{"formula": "LiU3O8", "sg": "Amm2", "xc": "r2SCAN+U", "energy above the convex hull [meV per atom]": 2, "calculated density [g/cm3]": 8.19}
{"formula": "C20H18", "sg": "P-1", "xc": "r2SCAN+rVV10", "energy above the convex hull [meV per atom]": 206, "cohesion energy [eV/atom]": 5.11, "calculated density [g/cm3]": 1.28}
{"formula": "Rb3TlV2O8", "sg": "P-3m1", "xc": "DFT-r2SCAN", "energy above the convex hull [meV per atom]": 6, "cohesion energy [eV/atom]": 4.79, "calculated density [g/cm3]": 4.78, "DFT+SOC formation energy [eV/atom]": -2.181}
{"formula": "TiSnSe3", "sg": "Pnma", "xc": "r2SCAN+rVV10", "energy above the convex hull [meV per atom]": 15, "cohesion energy [eV/atom]": 4.26, "calculated density [g/cm3]": 5.45, "DFT+SOC formation energy [eV/atom]": -0.955}
{"formula": "KWF5", "sg": "C2/c", "xc": "r2SCAN+U", "energy above the convex hull [meV per atom]": 16, "calculated density [g/cm3]": 3.98}
{"formula": "Sr4Mg3Ga2", "sg": "C2/m", "xc": "DFT-r2SCAN", "energy above the convex hull [meV per atom]": 78, "cohesion energy [eV/atom]": 2.21, "calculated density [g/cm3]": 3.16}
{"formula": "6H-PbI2", "xc": "r2SCAN+rVV10", "energy above the convex hull [meV per atom]": 0.0, "cohesion energy [eV/atom]": 2.74, "calculated density [g/cm3]": 6.02, "DFT+SOC formation energy [eV/atom]": -0.645, "experiment": "PbI2 (P-3m1): cohesive energy 2.019 eV per atom, formation enthalpy -175.48 kJ/mol (298 K); PbI2 (hexagonal, layered, P-3m1): density 6.2 g/cm³"}
{"formula": "Ba6Fe8S15", "sg": "I4/m", "xc": "DFT-r2SCAN", "energy above the convex hull [meV per atom]": 14, "cohesion energy [eV/atom]": 4.62, "calculated density [g/cm3]": 4.30}
{"formula": "Cs3AlO3", "sg": "P21/c", "xc": "DFT-r2SCAN", "energy above the convex hull [meV per atom]": 0.0, "cohesion energy [eV/atom]": 4.11, "calculated density [g/cm3]": 4.75}
{"formula": "Cs2TlCa2Cl7", "sg": "I4/mmm", "xc": "r2SCAN+rVV10", "energy above the convex hull [meV per atom]": 44, "cohesion energy [eV/atom]": 3.86, "calculated density [g/cm3]": 3.41, "DFT+SOC formation energy [eV/atom]": -2.384}
{"formula": "AgPdBr3", "sg": "P-1", "xc": "r2SCAN+rVV10", "energy above the convex hull [meV per atom]": 29, "cohesion energy [eV/atom]": 2.80, "calculated density [g/cm3]": 5.73}
{"formula": "RbSrVS4", "sg": "P21/m", "xc": "r2SCAN+rVV10", "energy above the convex hull [meV per atom]": 0.0, "cohesion energy [eV/atom]": 4.45, "calculated density [g/cm3]": 3.08}